Ga2Al2N3P (space group Cm, monoclinic), uniaxially strained by -1% along [001]; optB88-vdW; average DOS within approximately ±0.2 eV of the Fermi level: 0.024 states/eV per atom